Simulation summary

Compound & Theory & Remark & Result \\
\hline
cubic SrCl$_2$(110)/orthorhombic Ag$_2$BaSnS$_4$(001) junction & r²SCAN+rVV10 with HSE06 band edges & - & valence offset (film less substrate) -2.89 eV; conduction offset (film less substrate) 2.43 eV \\
tetragonal CdZnTe$_2$(100) [zincblende (110)]/trirutile MgSb$_2$O$_6$(100) junction & r²SCAN+rVV10 with HSE06 band edges & - & valence offset (film less substrate) 2.89 eV; conduction offset (film less substrate) 1.15 eV \\
Pm-3m Ca3BiN(110) on P63mc CdSe(11-20) & r²SCAN+rVV10 with HSE06 band edges & - & valence offset (film less substrate) 1.87 eV; conduction offset (film less substrate) 1.12 eV \\
tetragonal HgCdTe$_2$(112) [zincblende (110)]/chalcopyrite AgInTe$_2$(110) junction, lattice match 3 & r²SCAN+rVV10 with dielectric-dependent hybrid r²SCAN band edges & not checked against measurements & valence offset (film less substrate) -0.03 eV; conduction offset (film less substrate) -0.46 eV \\
I4mm Pb2ZrTiO6(110) [perovskite (100)] on P21/c Ca3WO6(001) & r²SCAN+rVV10 with HSE06 band edges & - & valence offset (film less substrate) 1.27 eV \\